Computed values

| Compound | Symmetry | System | Method | Result | observed |
|---|---|---|---|---|---|
| Mg3Pb4S7 | R-3m | uniaxially strained by +2.25% along [0001] | optB86b-vdW | density of electronic states g(E) within roughly 0.4 eV on either side of the Fermi level 0.051 states/eV per atom | - |
| Pd2S3 | Pmmn | - | r2SCAN+rVV10 | cell volume per atom 21.2 Å³/atom | - |
| RhS2 | Pnma | - | DFT (r2SCAN) | convex hull distance ΔE_hull 0.0 meV atom⁻¹; cohesive energy 4.35 eV atom⁻¹; density ρ 5.54 g/cm3 | - |
| ordered LiBa0.5Ca0.5As | P-3m1 | - | PET-OMat-S (machine-learned potential) | wavenumber of the lowest-lying optical phonon at the Brillouin zone centre (negative if imaginary) 70.75 1/cm | - |
| Zr5Sn2Ge2 | Cmce | - | DFT (r2SCAN) | principal component of the electric field gradient at the tin site 14.9 ×10²¹ V/m²; ηQ(Sn) 0.43; principal component of the electric field gradient at the germanium site 7.44 ×10²¹ V/m²; ηQ(Ge) 0.11; absolute value of eQV_zz/h at the germanium nucleus 35.2 MHz; highest-frequency Ge NQR line 5.87 MHz | - |
| ordered InP0.4Sb0.6 | Immm | under +1.12% shear between [100] and [001] | DFT (r2SCAN) | density of electronic states g(E) within roughly 0.2 eV on either side of the Fermi level 0.505 states/eV per atom; strain-induced change in total energy 0.281 meV atom⁻¹; shear stress 0.328 GPa | - |
| DyPd2Sn | Fm-3m | - | DFT (r2SCAN) | density of electronic states g(E) within roughly 0.2 eV on either side of the Fermi level 2.171 states/eV per atom; mean magnitude of the group velocity on the Fermi surface 1.319 10⁵ m/s; electron spin polarization in an energy window around EF -78.14 %; maximum site-projected spin moment 4.844 μB | ordered moment 6.7 μB (L2_1 (Heusler), for Dy) |
| Li5Ni7O12 | C2 | - | r2SCAN+U shifted to the HSE06 gap | n(589 nm) at 29° from the a axis 2.67; principal index of refraction at λ = 589 nm with vibration direction 21° from c 3.25; index of refraction for b-polarized light (589 nm) 3.55 | - |
| RhTiF6 | P-1 | - | r2SCAN+U | formation enthalpy -2.78 eV atom⁻¹ | - |
| SrPdF4 (101) | I4/mcm | F termination above Pd, from the bulk band edges | DFT (r2SCAN) | valence band maximum below the vacuum level 6.54 eV | - |
| InAl3Ga2N6 | Cm | - | DFT (r2SCAN) | ⟨ε∞⟩ 5.015; static refractive index n(0) averaged over directions 2.239 | - |
| Mn2RhSi | F-43m | - | DFT (r2SCAN) | NN Mn–Mn separation 2.58 Å; closest Mn–Rh contact distance 2.58 Å; closest Rh–Si contact distance 2.58 Å | - |